Simulation summary

Calculations on InAlSb2 [I-42d] (temperature: 600, bands: hse06, carriers: holes, doping: 19) with AMSET without the carriers' screening of phonons (r2SCAN's bands fitted to HSE06's, with spin-orbit coupling) yield a p-type Seebeck coefficient S (10¹⁹ cm⁻³, 600 K, AMSET) of 331 μV K⁻¹, an AMSET power factor S²σ at optimal hole doping at 600 K of 30.6 μW/(cm K²), an AMSET best-axis power factor S²σ at optimal hole doping at 600 K of 31.1 μW/(cm K²), a best-to-worst-axis S²σ ratio at 600 K from AMSET, at the hole concentration that maximises the best-axis S²σ of 1.0 and a p-type zT_max at 600 K for an assumed κ$_{lat}$ of 1.02.